Simulation summary

## Ta4BeB7 (space group P63/mmc)
r²SCAN results
unit cell volume: 222.5 Å³
number of atoms in the cell: 24

## PbSiGe₆ (space group Amm2)
SevenNet-0 (machine-learned potential) results
unit cell volume (Z = 2): 412.7 Å³
volume per atom: 25.79 Å³

## Ti₂WZrN₄ (space group P3̄m1)
PET-OMat-S (machine-learned potential) results
unit cell volume (Z = 1): 84.77 Å³

## NiFeAs4O8 (space group P-4b2)
r²SCAN+U results
unit cell volume (28 atoms): 396.8 Å³
volume per atom: 14.17 Å³

## ZnMn₂As₂ (space group P3̄m1)
PBE+D3 results
unit cell volume: 74.00 Å³
number of formula units Z: 1

## In5As3S3 (space group Pmm2)
GGA-PBEsol results
unit cell volume (Z = 1): 309.5 Å³

## ZnCoFe (space group I4mm)
PET-OMat-S (machine-learned potential) results
unit cell volume (Z = 2): 72.96 Å³

## InBSb₂ (space group R3m)
GGA-PBE results
unit cell volume (hexagonal axes, Z = 3): 321.5 Å³